Simulation summary

A native fluorine interstitial in rutile zinc fluoride (space group P4$_2$/mnm, No. 136) was studied in r2SCAN with HSE06 band edges, where its trap level E$_t$ − E$_v$ (0/−) equals 1.86 eV and its trap depth E$_c$ − E$_t$ (0/−) equals 4.29 eV.
Within r2SCAN+U, SrFe$_2$(SO$_3$)$_4$ (space group P2/m, No. 10) (at 300 K) is found to have a 50% thermal conductivity accumulation frequency of 55 cm⁻¹ and a 90% thermal conductivity accumulation frequency of 181 cm⁻¹.